Simulation summary

1. WPF (P-6m2, no. 187): rev-vdW-DF2 unit cell volume 89.96 Å³, number of formula units Z 2
2. C9H9N3O6 (P-1, no. 2): r²SCAN+rVV10 unit cell volume (54 atoms) 504.9 Å³, volume per atom 9.350 Å³
3. Sr2Mg4Sn3Bi (P-4m2, no. 115): r2SCAN unit cell volume 287.5 Å³, number of formula units Z 1
4. FeCoGe2 (P-3m1, no. 164): r2SCAN unit cell volume (Z = 1) 57.28 Å³
5. Ga3PAs2 (I-4m2, no. 119): LDA unit cell volume (Z = 2) 256.1 Å³, volume per atom 21.34 Å³
6. MgIn2Hf3Ir6 (Immm, no. 71): PBEsol unit cell volume 393.0 Å³, number of atoms in the cell 24
7. Tl2Ga2Se3Te (R3m, no. 160): BEEF-vdW unit cell volume (hexagonal axes) 785.9 Å³, number of formula units Z 3
8. LiMn2F5 (Cmcm, no. 63): PBE+U unit cell volume (Z = 4) 454.1 Å³, volume per atom 14.19 Å³
9. C18H16F4N2 (P-1, no. 2): r²SCAN+rVV10 unit cell volume 753.6 Å³, number of formula units Z 2
10. WC (P4/nmm): BEEF-vdW unit cell volume 42.23 Å³, number of atoms in the cell 4
11. BaSrCd2 (R3m, no. 160): SOGGA unit cell volume (hexagonal axes) 475.1 Å³, number of formula units Z 3, volume per atom 39.59 Å³
12. InGaN2 (Pm, no. 6): PBE unit cell volume 221.8 Å³, number of formula units Z 4, volume per atom 13.86 Å³
13. ThCr2Si2-type BaCo2As2 (I4/mmm, no. 139): PBE unit cell volume (10 atoms) 200.2 Å³
14. Li2MgSnSe4 (I-4, no. 82): PBEsol unit cell volume (Z = 2) 406.4 Å³
15. zinc-blende GaSb: LDA unit cell volume 220.8 Å³, number of formula units Z 4, volume per atom 27.60 Å³
16. TiSn3O8 (Cmmm): r2SCAN unit cell volume 280.1 Å³, number of formula units Z 2, volume per atom 11.67 Å³
17. SiGe (Amm2, no. 38): r2SCAN unit cell volume 341.8 Å³, number of atoms in the cell 16, volume per atom 21.36 Å³
18. Cs2Ag2Cl (P4/mmm, no. 123): r²SCAN+rVV10 unit cell volume 161.1 Å³, number of atoms in the cell 5
19. PdPtTi2 (Pm, no. 6): EAM (force field) (remark: doubtful) unit cell volume 65.53 Å³, number of formula units Z 1, volume per atom 16.38 Å³
20. Mg2Ni3P (R-3m, no. 166): r2SCAN unit cell volume (hexagonal axes, Z = 3) 226.4 Å³
21. zinc-blende NbN (F-43m, no. 216): r2SCAN unit cell volume (Z = 4) 107.2 Å³, volume per atom 13.39 Å³
22. InGa5As5Sb (P3m1, no. 156): LDA unit cell volume 287.3 Å³, number of formula units Z 1
23. Nb4CN3 (Pmm2, no. 25): PBE unit cell volume 173.2 Å³, number of atoms in the cell 16
24. La2ScAlS6 (P4/mmm): r2SCAN unit cell volume 217.3 Å³, number of formula units Z 1, volume per atom 21.73 Å³
25. MnRu2Sb (Fm-3m, no. 225): TM unit cell volume (16 atoms) 234.9 Å³, volume per atom 14.68 Å³
26. WMoTiC3 (P-6): r2SCAN unit cell volume (6 atoms) 62.87 Å³
27. CoCuAl (F-43m): MACE-MPA-0 (machine-learned potential) unit cell volume (Z = 4) 171.0 Å³
28. CrHfO5 (P-1, no. 2): r²SCAN+rVV10 unit cell volume 367.4 Å³, number of formula units Z 4
29. ZrMoSi (Pnma, no. 62): LDA unit cell volume (Z = 4) 194.4 Å³
30. SrIr2 (Fd-3m, no. 227): PBE unit cell volume 465.6 Å³, number of atoms in the cell 24
31. LuWF6 (Fm-3m): PBEsol unit cell volume (32 atoms) 577.0 Å³
32. SrWF6 (P312, no. 149): PET-MAD-S 1.6 (machine-learned potential) unit cell volume (Z = 1) 135.6 Å³